{"compound": "BaSr2Ag4", "space_group": "Immm, No. 71", "method": "r2SCAN meta-GGA", "distance to the convex hull [meV/atom]": 6, "cohesive energy (E_coh) [eV atom⁻¹]": 2.73, "density of states at the Fermi level [per eV per atom]": 0.50, "unenhanced Sommerfeld coefficient γ [mJ/(mol K²)]": 8.33, "density [g/cm^3]": 5.71}
{"compound": "CuTiO3", "space_group": "C2/m", "method": "a learned potential, harmonic, at constant volume, without any electrons' part, on a structure that the potential relaxed and DFT didn't", "harmonic heat capacity at 298 K by a learned potential [J/(mol K)]": 93.5}
{"compound": "MgCuIn", "space_group": "F-43m", "method": "DFT (PBEsol)", "lowest q = 0 optical phonon frequency ν_opt (minus sign if imaginary) [1/cm]": 153.6, "average linear thermal expansion coefficient at 300 K [ppm/K]": 17.04, "heat-capacity-weighted average of the mode Grüneisen parameters at 300 K": 1.622, "Cp (300 K) [J/(mol K)]": 73.92, "standard entropy at 298.15 K [J/(mol K)]": 109.56}
{"compound": "Pd8ZnP2", "space_group": "C2/m, No. 12", "method": "r2SCAN meta-GGA", "distance to the convex hull [meV/atom]": 29, "cohesive energy (E_coh) [eV atom⁻¹]": 4.21, "density of states at the Fermi level [per eV per atom]": 0.32, "unenhanced Sommerfeld coefficient γ [mJ/(mol K²)]": 8.4, "density [g/cm^3]": 10.02}
{"compound": "Na2AuSb", "space_group": "Cmcm", "method": "r2SCAN+rVV10", "C_v(50 K) [J/(mol K)]": 49.2, "C_v(100 K) [J/(mol K)]": 79.2, "C_v(200 K) [J/(mol K)]": 93.6, "C_v(298 K) [J/(mol K)]": 96.8, "C_v(600 K) [J/(mol K)]": 99.2, "C_v(1000 K) [J/(mol K)]": 99.6}
{"compound": "Ca2AsI", "space_group": "R-3m", "system": "element: Ca", "method": "r2SCAN, harmonic", "r2SCAN first phonon gap ω_top/ω_bottom (no gap = 1)": 1.07, "r2SCAN zero-point vibrational energy [meV/atom]": 24.7, "vib. entropy (298 K, r2SCAN) [J/(mol K)]": 158.4, "calcium phonon band centre ω_av (r2SCAN) [1/cm]": 163, "r²SCAN average force constant of calcium [N/m]": 68, "RMS displacement of Ca along one axis at 0 K (r2SCAN) [Å]": 0.0545}
{"compound": "ScRhSi2", "space_group": "Pnma", "method": "r2SCAN meta-GGA", "S_vib at 50 K [J/(mol K)]": 3.6, "S_vib at 100 K [J/(mol K)]": 21.2, "S_vib at 200 K [J/(mol K)]": 62.4, "S_vib at 298 K [J/(mol K)]": 95.2, "S_vib at 600 K [J/(mol K)]": 160.0, "S_vib at 1000 K [J/(mol K)]": 210.0}
{"compound": "Ca6Cu2N", "space_group": "P21/c, No. 14", "method": "r2SCAN meta-GGA", "distance to the convex hull [meV/atom]": 40, "cohesive energy (E_coh) [eV atom⁻¹]": 3.10, "density of states at the Fermi level [per eV per atom]": 0.47, "unenhanced Sommerfeld coefficient γ [mJ/(mol K²)]": 9.90, "density [g/cm^3]": 2.61}
{"compound": "(11-20)-oriented Ti4SnN2O surface", "space_group": "P-6m2, No. 187", "system": "4.6 Å film", "method": "PBEsol+DMFT", "Sommerfeld parameter γ [mJ/(mol K²)]": 20.456}
{"compound": "SrIrP", "space_group": "P213, No. 198", "method": "r2SCAN meta-GGA", "S_vib at 50 K [J/(mol K)]": 12.6, "S_vib at 100 K [J/(mol K)]": 36.9, "S_vib at 200 K [J/(mol K)]": 75.0, "S_vib at 298 K [J/(mol K)]": 101.1, "S_vib at 600 K [J/(mol K)]": 151.2, "S_vib at 1000 K [J/(mol K)]": 188.7}
{"compound": "Y3ZnGe3", "space_group": "C2/m", "method": "r2SCAN meta-GGA", "distance to the convex hull [meV/atom]": 52, "cohesive energy (E_coh) [eV atom⁻¹]": 4.48, "density of states at the Fermi level [per eV per atom]": 0.43, "unenhanced Sommerfeld coefficient γ [mJ/(mol K²)]": 7.07, "density [g/cm^3]": 6.08}
{"compound": "PbNbO3", "space_group": "Pm-3m, No. 221", "system": "on the lattice of PbTiO3", "method": "PBEsol+DMFT", "Sommerfeld parameter γ [mJ/(mol K²)]": 5.310}